Task: estimate the r2SCAN result for RhAuGe2 in R-3m.
Answer: states at the Fermi level 0.58 per eV per atom